First-principles data

In the lab, UO2(SO4) (phase not stated) shows a density of 5.24 g/cm³. With r²SCAN+rVV10, we obtain for UO₂(SO₄) (uranyl sulfate) (space group P2₁/c) a density of 5.13 g cm⁻³, an energy above the convex hull of competing phases of -74 meV atom⁻¹ and a cohesive energy Ec of 5.65 eV atom⁻¹.
Calculations on Mo₂CCl₂ (space group P3̄m1) with r²SCAN+rVV10 yield a density of 5.54 g cm⁻³, an energy above the convex hull of competing phases of 158 meV atom⁻¹ and a cohesive energy Ec of 5.10 eV atom⁻¹.
With r2SCAN meta-GGA, we obtain for RuCuGe₂₄Si₃₂P₆ (space group P1) a density of 3.75 g cm⁻³, an energy above the convex hull of competing phases of 99 meV atom⁻¹, a cohesive energy Ec of 4.24 eV atom⁻¹ and a density of states at the Fermi level of 0.16 per eV per atom.
Calculations on Fe₂Ni₃Ge (space group P3̄m1) with r2SCAN meta-GGA yield a density of 8.555 g cm⁻³, a ⟨dNN⟩ of 2.384 angstrom, an a-axis lattice constant of 4.021 angstrom, a length of lattice vector c of 9.990 angstrom and an average first-shell bond length around the Ni site of 2.601 angstrom.
With r²SCAN+rVV10, we obtain for Si₂₈.₉Al₅.₉O₆₁.₉N₃.₃ glass (remark: a learned potential made the glass) a density of 2.42 g cm⁻³.
Calculations on Ruddlesden-Popper Ba₃Zr₂S₇ (space group I4/mmm) with r2SCAN meta-GGA yield a density of 4.20 g cm⁻³, an energy above the convex hull of competing phases of 7 meV atom⁻¹ and a cohesive energy Ec of 5.37 eV atom⁻¹.
With r2SCAN meta-GGA, we obtain for LiMg7Fe6Te14 (space group P-3) a density of 5.56 g cm⁻³, an energy above the convex hull of competing phases of 159 meV atom⁻¹, a cohesive energy Ec of 3.11 eV atom⁻¹ and a density of states at the Fermi level of 0.39 per eV per atom.
With r²SCAN+rVV10, we obtain for ScMoSbO₆ (space group P1̄) a density of 3.56 g cm⁻³, an energy above the convex hull of competing phases of 53 meV atom⁻¹ and a cohesive energy Ec of 5.76 eV atom⁻¹.